Q: What does r2SCAN give for trigonal Zr2Rh3Zn in P-3m1?
A: The D(EF) is 0.68 per eV per atom.

Q: What does r2SCAN with HSE06 band edges give for titanium replacing niobium in monoclinic Sr2NbN3 in C2/c?
A: The ZPL position for electron capture by a center of charge 0 is 2.59 eV, the lattice relaxation energy for electron capture by the 0 charge state is 0.46 eV, the average phonon energy ⟨ħω⟩ for electron trapping at a defect of charge 0 is 54 meV, the S (Huang–Rhys, lower bound) for e⁻ capture at q = 0 is 8.7, the classical electron capture barrier ΔEb (initial charge 0) is 2.43 eV and the PL band maximum ħω_max for radiative capture of a CBM electron in charge state 0 is 2.13 eV.

Q: What does r2SCAN shifted to the HSE06 gap give for rhombohedral SrHf4(PO4)6 in R-3?
A: The no(589 nm) is 1.65 and the real part of the refractive index for E ∥ c at 589 nm is 1.67.

Task: estimate the r2SCAN result for cubic ordered Na1.5Li1.5InF6 in Ia-3d.
Answer: modulus of the lithium nuclear quadrupole coupling e²Qq/h 0.058 MHz, highest Li NQR frequency 0.029 MHz, principal EFG component Vzz at the In site -3.90 ×10²¹ V/m², In quadrupolar asymmetry parameter ηQ 0.00, modulus of the indium nuclear quadrupole coupling e²Qq/h 72.7 MHz and highest In NQR frequency 12.1 MHz

Task: estimate the r2SCAN result for tetragonal ordered BaMg2Ge1.5Si0.5 in P-4m2.
Answer: unscreened Drude ħω_p 4.24 eV, unscreened plasma energy (minimum over polarisation directions) 0.63 eV, lowest plasmon energy 11.89 eV, solar absorptivity of the opaque material 50 %, daylight transmittance of a 10 nm film 32 % and spectral extent of optical hyperbolicity 1.09 eV

Task: estimate the r2SCAN result for tetragonal Ca2Ni3PtSi4 in P-4m2.
Answer: DOS(EF) (with SOC) 0.47 per eV per atom and E_coh (SOC) 4.89 eV per atom

Task: estimate the r2SCAN result for NaAmNb4O12 in I4/mmm.
Answer: me* (DOS) 7.0 m₀, effective conduction band density of states (300 K) 4.6e+20 per cm³, energy offset of the next same-spin conduction band 1.01 eV, exchange splitting between the conduction band minima of the two spin channels 0.37 eV, hole effective mass mh* 2.5 m₀ and effective hole mass for density of states calculations 6.3 m₀

Q: What does r2SCAN give for monoclinic BeBPSO8 in P2?
A: The E_f is -2.18 eV per atom.

Task: estimate the r2SCAN result for T′-La2CuO4 in I4/mmm.
Answer: modulus of rigidity (G) 65 GPa and modulus of elasticity in tension 168 GPa
Experimentally, La2CuO4 (Cmce) has a shear modulus of 62.92 GPa (ceramic, corrected to zero porosity) and a Young's modulus of 152 GPa (ceramic, corrected to zero porosity).

Task: estimate the a hydrogen-like model (on r2SCAN+rVV10's band mass) result for a carbon interstitial defect in tetragonal Bi3O2S3 in I4/mmm (remark: a hydrogen-like estimate).
Answer: donor level below the CBM 0.00 eV

Task: estimate the r2SCAN result for URuGa5 in P4/mmm.
Answer: D(EF) 0.54 per eV per atom

Q: What does r2SCAN give for tetragonal FeNi4Cu3 in I4/mmm?
A: The unscreened Drude ħω_p is 5.62 eV, the unscreened plasma energy (minimum over polarisation directions) is 5.54 eV, the Q_LSP (−ε′/ε″) at 633 nm is 0.52, the solar absorptivity of the opaque material is 31 %, the daylight transmittance of a 10 nm film is 22 % and the spectral extent of optical hyperbolicity is 0.00 eV.

Task: estimate the r2SCAN result for orthorhombic Sc6Ru5Zn in Immm (remark: metallic, and in good metals electrons carry most of the heat).
Answer: B/G 2.31, longitudinal elastic wave velocity (vl) 5.57 km/s, transverse sound velocity 2.92 km/s, Debye sound velocity vD 3.27 km/s, θ_Debye 382 K and minimum lattice thermal conductivity κ_min 0.98 W m-1 K-1

Q: What does BEEF-vdW give for a (11-20)-oriented trigonal YZr2N3 surface in P-3m1 (d_slab = 9.8 Å) (remark: doubtful: it includes the strain energy of another functional's geometry)?
A: The surface energy is 2.47 J/m².

Task: estimate the PET-OMat-S+D3(BJ) (machine-learned potential) result for HgF in I4/mmm.
Answer: lowest zone-centre optic mode frequency (negative when imaginary) 40.05 cm⁻¹

Task: estimate the r2SCAN result for tetragonal BeZnSn2As4 in I-4 (at 600 kelvin).
Answer: phonon thermal conductivity in the a direction inside one 100 nm grain 4.4 W m-1 K-1, intragrain lattice thermal conductivity along b for a grain size of 100 nm 4.4 W m-1 K-1 and c-axis lattice thermal conductivity of a single 100 nm grain 3.7 W m-1 K-1

Q: What does PBE0 give for a missing oxygen atom complexed with hafnium replacing silicon in alpha-quartz silicon dioxide in P3_221?
A: The acceptor ionization energy (0/−) is 7.47 eV.

Task: estimate the r2SCAN result for tetragonal Y2Ru5ZnB2 in P4/mbm.
Answer: unscreened Drude ħω_p 3.72 eV, unscreened plasma energy (minimum over polarisation directions) 2.54 eV, lowest plasmon energy 13.46 eV, Q_LSP (−ε′/ε″) at 633 nm 0.31, solar absorptivity of the opaque material 40 % and daylight transmittance of a 10 nm film 32 %

Q: What does r2SCAN give for Ca3Pt4Ga2 in C2/m?
A: The intraband plasma frequency is 4.17 eV, the rms Fermi velocity ⟨v_F²⟩^(1/2) is 5.94 ×10⁵ m/s, the ρλ is 18.4 ×10⁻¹⁶ Ω m², the minimum unscreened plasma frequency is 2.22 eV, the maximum Drude plasma frequency is 5.92 eV and the product of bulk resistivity and mean free path (ρ0λ) along the optimal axis is 10.2 ×10⁻¹⁶ Ω m².

Q: What does r2SCAN give for Ba2Ni2Au in Immm?
A: The unscreened Drude ħω_p is 3.03 eV, the unscreened plasma energy (minimum over polarisation directions) is 1.74 eV, the lowest plasmon energy is 8.64 eV, the solar absorptivity of the opaque material is 47 %, the daylight transmittance of a 10 nm film is 29 % and the spectral extent of optical hyperbolicity is 0.00 eV.

Task: estimate the r2SCAN+rVV10 result for Ba2MgGa2As4 in C2/m.
Answer: dE_g/dP -3.4 meV/GPa, theoretical band gap volume deformation potential 0.16 eV, theoretical volume deformation potential of the minimum direct band gap -1.06 eV and bulk modulus B 48.2 GPa

Task: estimate the r2SCAN+rVV10 result for tetragonal Ca8Sb5S in I-4.
Answer: E_f -1.35 eV per atom

Task: estimate the r2SCAN result for L11 NiCu.
Answer: modulus of rigidity (G) 81.0 GPa, modulus of elasticity in tension 213 GPa, ν 0.32, crystal density 9.33 g/cm3, bulk modulus B 194 GPa and universal anisotropy 1.4
Measurements on Cu0.5Ni0.5 (alloy, Fm-3m) find a Young's modulus of 200 GPa (film, homogeneous annealed foil, (111) texture, in-plane, microtensile test).

Q: What does r2SCAN give for orthorhombic K2NaAlAs2 in Ibam?
A: The bulk modulus B is 25 GPa.

Task: estimate the SevenNet-0 (machine-learned potential) result for a neutral missing tantalum atom in cubic ordered Ta0.5Nb0.5W in Fm-3m (32-atom host supercell, chemical potentials taken from the elemental phases).
Answer: formation energy E_f 3.90 eV

Task: estimate the HSE06 result for the (211) surface of Cu2MgO4 in I41/a (ending in O over O and MgO, from the bulk band edges).
Answer: E_vac − E_VBM 7.85 eV

Task: estimate the r2SCAN+U result for trigonal Ba3Cr2NpO9 in P-3m1.
Answer: spacing between the uppermost valence band and the next one of like spin 0.00 eV

Q: What does r2SCAN give for orthorhombic Nd2WO6 (neodymium oxytungstate) in P2_12_12_1?
A: The Miller δ is 0.002 pm/V.

Task: estimate the r2SCAN result for trigonal Mg3Au in P-3c1.
Answer: C11 111 GPa, C12 50.4 GPa, C13 33.2 GPa, C33 122 GPa, C44 33.0 GPa and C14 -0.5 GPa

Q: What does r2SCAN give for tetragonal MnFe2Ni9 in P4/mmm?
A: The avg. Bader vol. (Mn) is 10.1 Å^3, the avg. Bader vol. (Fe) is 10.1 Å^3 and the avg. Bader vol. (Ni) is 11.3 Å^3.

Task: estimate the r2SCAN result for orthorhombic ordered PtGe0.5Si0.5 in Pmc2_1.
Answer: V/N 15.8 Å^3/atom

Q: What does r2SCAN+rVV10 give for glassy 78.8HfO2·21.2Ta2O5 (remark: a learned potential made the glass)?
A: The mass per unit volume is 8.997 g/cm3, the modulus of elasticity in tension is 134.207 GPa, the mean coordination of the cations is 6.249, the average distance between bonded atoms is 2.069 angstrom and the energy of formation from the elements is -3.466 eV per atom.